Simulation summary

At the Stillinger-Weber (force field) level, Cd₇Se₆Te (space group R3m, rhombohedral) shows a volume of the unit cell (hexagonal axes) of 1198 Å³ and a number of atoms in the cell of 42.